Calculated properties

Task: estimate the G₀W₀@r2SCAN result for inverse spinel NiFe2O4 [Imma] (start: r²SCAN).
Answer: G0W0 quasiparticle band gap (r2SCAN starting point) 1.89 eV, G0W0/r2SCAN lowest spin-allowed direct bandgap 1.91 eV, CBM spin splitting (G0W0, r²SCAN starting point) 0.76 eV and VBM spin splitting from G0W0 with an r2SCAN starting point 0.10 eV